DFT results

- Zr4B2C2O (space group P-3m1): DFT (PBEsol) density 6.73 g/cm^3, energy relative to the most stable decomposition products 27 meV atom⁻¹, D(EF) 0.14 per eV per atom
- WP2 (space group Cmc21): mBEEF electronic DOS in a window of about ±0.4 eV centered on the Fermi energy 0.170 states/eV per atom
- CrAg3S4 (space group P-43m): DFT (PBEsol) net spin moment 0.13 μ_B/atom
- Sr3Mn2O6 (space group I4/mmm): hybrid DFT (HSE06) maximum absolute local magnetic moment on Mn (atomic-sphere integration) 3.14 μ_B, maximum absolute local magnetic moment on O (atomic-sphere integration) 0.14 μ_B
- RbReCl6 (space group C2/c): r2SCAN+rVV10 net spin moment 0.25 μ_B/atom
- TlLuBeS3 (space group Cmcm): r2SCAN with spin–orbit coupling spin splitting of the valence band 0.00 meV, spin-splitting coefficient αVB 0.00 eV Å, conduction-band spin splitting 0.00 meV, spin-splitting parameter α of the conduction band 0.00 eV Å
- TaNbAuZn (space group Cmm2): DFT (r2SCAN) Nb quadrupolar coupling constant CQ (absolute value) 31.7 MHz, highest ν_NQR(Nb) 5.19 MHz, Zn-site Vzz -3.14 ×10²¹ V/m², (Vxx − Vyy)/Vzz at the Zn site 0.48, Zn quadrupolar coupling constant CQ (absolute value) 9.25 MHz, highest ν_NQR(Zn) 2.66 MHz
- Rb3BrCl2 (space group Immm): r2SCAN+rVV10 conduction-band effective mass 0.42 m_e